Computed values

cubic AgCuNiSn [F-43m]; DFT (PBE); unit cell volume: 249.7 Å³; number of atoms in the cell: 16
BaSrMgSi2O7 [P21]; r2SCAN meta-GGA; unit cell volume (Z = 2): 348.3 Å³; volume per atom: 14.51 Å³
rhombohedral Rb<sub>3</sub>Ag<sub>3</sub>As<sub>2</sub> [R-3m]; OFR2; volume of the unit cell (hexagonal axes, 24 atoms): 697.3 Å³
Zr2Sn2FeCo [P4212]; MS1 (remark: doubtful); cell volume (Z = 2): 215.7 Å³
triclinic C<sub>16</sub>H<sub>22</sub>Br<sub>6</sub>F<sub>2</sub>N<sub>2</sub>Si [P-1]; DFT-LDA; volume of the unit cell (Z = 1): 535.8 Å³; volume per atom: 10.94 Å³
monoclinic LaY<sub>2</sub>Al<sub>3</sub>O<sub>9</sub> [Cm]; r2SCAN meta-GGA; unit cell volume (30 atoms): 364.7 Å³
rhombohedral RbBiS<sub>2</sub> [R3m]; DFT (PBEsol); volume of the unit cell (hexagonal axes, Z = 3): 337.4 Å³
rhombohedral C<sub>12</sub>H<sub>36</sub>GaI<sub>3</sub>O<sub>6</sub>S<sub>6</sub> [R-3]; r2SCAN+rVV10; volume of the conventional unit cell (hexagonal axes, Z = 3): 2198 Å³